First-principles data

Task: estimate the r2SCAN+rVV10 shifted to the HSE06 gap result for alfredopetrovite (Al2(SeO3)3·6H2O).
Answer: refractive index extrapolated to infinite wavelength 1.60, electronic contribution to the dielectric constant 2.56, refractive index at a wavelength of 589 nm 1.62, birefringence Δn at long wavelengths 0.024, Δn(589 nm) 0.026 and ν_d 51